Computed values

| Compound | Symmetry | Theory | Result |
|---|---|---|---|
| AlGeTe3 | P-31m, trigonal | rev-vdW-DF2 | average volume per atom 29.9 Å³ per atom |
| Ru-Cu-Zn compound RuCuZn | P4/nmm, tetragonal | MS-B86bl | E_f -0.06 eV atom⁻¹ |
| Ru2SeS3 | P21 | HSE | theoretical minimum direct band gap 1.79 eV; theoretical energy gap including spin-orbit interaction 1.48 eV |
| barium chromium carbide (BaCrC) | P4/nmm, tetragonal | r2SCAN+SOC | Ba orbital moment for magnetization along the c axis -0.002 μB; orbital moment per Ba atom (M ∥ a) -0.002 μB; orbital moment per Cr atom (M ∥ a) -0.024 μB |